With rVV10, we obtain for a sheet of TiCo2Se3 [P21/m] (1 layer) a cleavage energy Ecl of 0.45 J/m². With HSE06 hybrid DFT, we obtain for the (001) intermetallic ScTaGa surface [P4/nmm] (thickness t = 14.9 Å) an E_vac − EF of 3.73 eV. Calculations on SnIr3Ti3Li3Si2 [Imm2] ((100) biaxial strain, ε = +0.75%) with PET-OMAD-S (machine-learned potential) yield a lowest zone-center optical phonon frequency (negative if imaginary) of 83.87 cm-1. With r²SCAN+U, we obtain for the strontium cobalt rhodium oxide Sr3CoRhO6 [C2/c] a bulk modulus of 116 GPa.